Computed values

compound, symmetry, method, remark, result
Rb2ZnTiO4, Pc, r²SCAN, -, unit cell volume 280.0 Å³; number of formula units Z 2
Dy6IrO12, R-3, r2SCAN+rVV10, -, "unit cell volume (hexagonal axes, Z = 3) 759.8 Å³"
NiCu₃InBi, P3m1, PET-OMat-S (machine-learned potential), doubtful: it relaxed to a cell whose proportions differ from the given one's by over 8%, unit cell volume (6 atoms) 100.4 Å³
orthorhombic iodine, -, r²SCAN, -, unit cell volume (8 atoms) 353.8 Å³; volume per atom 44.22 Å³
Cu₃RuF₇, Cm, GGA-PBEsol, -, unit cell volume 280.1 Å³; number of atoms in the cell 22
MgScSe₂, R3̄m, vdW-DF3-opt2, -, "unit cell volume (hexagonal axes, 12 atoms) 244.0 Å³"
SrBiF6, R-3m, r2SCAN+rVV10, -, "unit cell volume (hexagonal axes, Z = 3) 352.3 Å³; volume per atom 14.68 Å³"
ZrBe₁₆Ge₁₅As₃₂, P4̄, r2SCANh, -, unit cell volume (64 atoms) 1269 Å³; volume per atom 19.83 Å³
Ba₆Sb₂AsN, P2₁/c, r2SCAN+rVV10, -, unit cell volume (Z = 2) 765.0 Å³; volume per atom 38.25 Å³
InSnTe₃, P3̄1m, r2SCAN+D3(BJ), -, unit cell volume 345.3 Å³; number of atoms in the cell 10; volume per atom 34.53 Å³
AlInP₂, P4̄m2, r²SCAN, -, unit cell volume 91.58 Å³; number of atoms in the cell 4; volume per atom 22.89 Å³
NaCa2AcO4, I4/mmm, r²SCAN, -, unit cell volume (16 atoms) 246.4 Å³
La₂SeSAt₂, Cm, PET-MAD-S 1.6+D3(BJ) (machine-learned potential), -, unit cell volume (12 atoms) 449.5 Å³
copper dialuminide (CuAl₂), Cmcm, r²SCAN, -, unit cell volume (Z = 4) 170.9 Å³
antifluorite Rb2Se, Fm-3m, SevenNet-l3i5 (machine-learned potential), -, unit cell volume (12 atoms) 536.3 Å³
CaCd₂GeSi, I4mm, GGA-PBEsol, -, unit cell volume 216.2 Å³; number of atoms in the cell 10; volume per atom 21.62 Å³
Ni₄CuAuAl₁₀, C2, r²SCAN, -, unit cell volume (Z = 2) 433.2 Å³
Cu₃WSe₅, C2, r2SCAN+rVV10, -, unit cell volume (Z = 4) 849.2 Å³
Ca₄Pt₂Pd, R3̄m, GGA-PBEsol, -, "unit cell volume (hexagonal axes, 21 atoms) 487.1 Å³; volume per atom 23.20 Å³"
Ga₄Al₄TeSe₇, P3m1, PET-MAD-S 1.6+D3(BJ) (machine-learned potential), -, unit cell volume 403.8 Å³; number of formula units Z 1; volume per atom 25.24 Å³
BaGe2P2, P42mc, r²SCAN, -, unit cell volume 501.0 Å³; number of formula units Z 4
Ag₂CdGeTe₂Se₂, C2, MACE-MPA-0 (machine-learned potential), -, unit cell volume (Z = 2) 485.1 Å³
Cd₄SeTe₃, Cmmm, r²SCAN, -, unit cell volume 429.7 Å³; number of atoms in the cell 16
CdSbP, C2, r2SCAN+rVV10, -, unit cell volume 315.8 Å³; number of formula units Z 4